compound; symmetry; theory; result
Ho₂MgO₆Ti; P2₁/m, no. 11; r²SCAN; unit cell volume (20 atoms) 223.2 Å³
BrHf₂NbO₆; Cmcm, no. 63; r2SCAN+rVV10; unit cell volume (40 atoms) 618.0 Å³
PdPt5GeSi5; Pmm2; MACE-MPA-0 (machine-learned potential); conventional cell volume (12 atoms) 176.2 Å³
Zn2Cl3Br; Pmm2; HSE06+D3(BJ); "volume of the conventional unit cell 148.6 Å³; number of formula units Z 1"
caesium cadmium triiodide; F222, no. 22; HSE; "unit-cell volume 2113 Å³; number of atoms in the cell 40; volume per atom 52.82 Å³"
BGeO₅Sc; P2₁2₁2₁, no. 19; r²SCAN; "unit cell volume 293.4 Å³; number of formula units Z 4"
AgAl₂CuS₄; I-42m, no. 121; HSE; "unit cell volume 319.0 Å³; number of formula units Z 2; volume per atom 19.94 Å³"
HfN₈Nb₄Zr₃; P-6m2, no. 187; PET-MAD-S 1.6 (machine-learned potential); "unit cell volume 180.0 Å³; number of atoms in the cell 16"
Al₂AsGa₄P₅; P1, no. 1; GFN1-xTB (tight binding); "cell volume 266.5 Å³; number of formula units Z 1"
As₂K; Fd-3m, no. 227; r²SCAN; "unit cell volume 573.0 Å³; number of atoms in the cell 24"
Mn₂NZn; Cmcm, no. 63; r²SCAN; "unit cell volume 188.6 Å³; number of atoms in the cell 16"
Sr2Ir2GaGe; P4mm; PET-OMAD-S (machine-learned potential); "conventional cell volume 135.0 Å³; number of formula units Z 1"
BaIn₆Mg₂Sr; C222, no. 21; GGA-PBEsol; "unit cell volume 557.8 Å³; number of formula units Z 2"
W3Mo2N5; Amm2; PET-OMat-S (machine-learned potential); conventional cell volume (20 atoms) 205.7 Å³
InSe; C2/m; r2SCAN+rVV10; "cell volume V 700.5 Å³; number of formula units Z 12"
GaInS₂Se; Cmc2₁, no. 36; MACE-MPA-0+D3(BJ) (machine-learned potential); "volume of the unit cell 460.6 Å³; number of atoms in the cell 20"
CoO₇SeW; Pmn2₁, no. 31; r2SCAN+U+rVV10; unit-cell volume (80 atoms) 1014 Å³
La3AuS6; P-1; SevenNet-0 (machine-learned potential); "cell volume (Z = 1) 260.3 Å³; volume per atom 26.03 Å³"
Ca4Zr3O10; I4/mmm; r²SCAN; "volume of the unit cell (Z = 2) 479.8 Å³; volume per atom 14.11 Å³"
MoO₆Y₂; P2₁2₁2₁, no. 19; r2SCAN+U; "cell volume V (72 atoms) 927.4 Å³; volume per atom 12.88 Å³"
Ge7C; Amm2; HISS; "volume of the unit cell 312.3 Å³; number of formula units Z 2; volume per atom 19.52 Å³"
KNaRbSe₄Ta; I-4, no. 82; r²SCAN; volume of the unit cell (16 atoms) 551.5 Å³
RuNiGeSi; P21/m; GGA-PBE; "unit cell volume 110.1 Å³; number of atoms in the cell 8"
BaMgO₂; P3₁21, no. 152; SevenNet-0 (machine-learned potential); unit cell volume (Z = 3) 212.1 Å³